Q: What does GGA-PBEsol give for ordered Zr0.5Ti0.5TaSi2Ge2 in Pmm2, no. 25?
A: The unit cell volume is 195.9 Å³ and the number of atoms in the cell is 12.

Task: estimate the r²SCAN result for lanthanum magnesium niobium oxide (La2MgNbO6) in R-3, no. 148.
Answer: unit cell volume (hexagonal axes, Z = 3) 382.5 Å³ and volume per atom 12.75 Å³

Q: What does r²SCAN-L give for ordered Hf0.5Zr0.5Mn2 in F-43m, no. 216 (remark: doubtful)?
A: The unit cell volume (24 atoms) is 343.8 Å³.

Task: estimate the r²SCAN result for Y2NiAu3Al4 intermetallic in P-4m2, no. 115.
Answer: unit cell volume 186.9 Å³ and number of atoms in the cell 10

Q: What does r²SCAN give for barium iridium germanide (BaIrGe2) in Cmcm, no. 63?
A: The unit cell volume is 366.9 Å³, the number of atoms in the cell is 16 and the volume per atom is 22.93 Å³.

Task: estimate the SevenNet-l3i5 (machine-learned potential) result for SnGe5 in P3m1.
Answer: unit cell volume (6 atoms) 153.0 Å³

Q: What does PET-OMAD-S (machine-learned potential) give for indium aluminum nitride (In5AlN6) in P31m, no. 157?
A: The unit cell volume is 174.5 Å³ and the number of formula units Z is 1.

Q: What does GGA-PBE give for Al2NP in P3m1, no. 156?
A: The unit cell volume is 60.99 Å³ and the number of formula units Z is 1.

Q: What does r²SCAN+rVV10 give for YPSe2S2 in P-1, no. 2?
A: The unit cell volume is 297.6 Å³, the number of atoms in the cell is 12 and the volume per atom is 24.80 Å³.

Q: What does PET-OMat-S (machine-learned potential) give for TiWCu intermetallic in P4/nmm, no. 129?
A: The unit cell volume (6 atoms) is 88.74 Å³.

Q: What does r²SCAN give for hafnium tungsten oxide (HfW3O8) in P3m1, no. 156?
A: The unit cell volume (12 atoms) is 138.5 Å³.

Task: estimate the r²SCAN result for lithium uranium iron phosphide (LiUFe4P4) in Cmmm, no. 65.
Answer: unit cell volume 257.7 Å³ and number of formula units Z 2

Q: What does PET-MAD-S 1.6 (machine-learned potential) give for MoO3 (molybdenum(VI) oxide) in P6_3, no. 173?
A: The unit cell volume is 97.90 Å³ and the number of atoms in the cell is 8.

Task: estimate the r²SCAN result for ordered LaCuGe0.5Si0.5 in P-6m2, no. 187.
Answer: unit cell volume (6 atoms) 130.7 Å³ and volume per atom 21.79 Å³

Task: estimate the PBE+U result for lanthanum manganese oxide (La4Mn3O10) in I4/mmm, no. 139.
Answer: unit cell volume 450.5 Å³ and number of atoms in the cell 34

Task: estimate the r²SCAN result for Y4N2SeS2 in C2/m, no. 12.
Answer: unit cell volume 393.8 Å³ and number of formula units Z 2

Task: estimate the r²SCAN result for tetragonal PTO in P4mm, no. 99.
Answer: unit cell volume (5 atoms) 64.37 Å³

Q: What does LDA give for Sn2P2Te5 in P-3m1, no. 164?
A: The unit cell volume (Z = 1) is 238.8 Å³.

Q: What does SevenNet-0 (machine-learned potential) give for gold indium fluoride (Au5InF8) in I-4m2, no. 119?
A: The unit cell volume (Z = 2) is 425.9 Å³.

Q: What does GGA-PBE give for cobalt copper silicide (CoCuSi2) in Pmn2_1, no. 31?
A: The unit cell volume is 100.5 Å³ and the number of formula units Z is 2.

Q: What does r²SCAN give for potassium titanium niobium nitride (KTi3Nb2N6) in P-3m1, no. 164?
A: The unit cell volume (Z = 1) is 132.2 Å³ and the volume per atom is 11.02 Å³.

Q: What does r²SCAN give for Mg3Rh2AgIn3 in P-62m?
A: The unit cell volume (9 atoms) is 162.9 Å³.

Task: estimate the optB88-vdW result for GeSc2TiO6 in R3, no. 146.
Answer: unit cell volume (hexagonal axes, Z = 3) 362.1 Å³

Q: What does SCAN give for Heusler Pd2TiSn in Fm-3m?
A: The unit cell volume (Z = 4) is 261.4 Å³.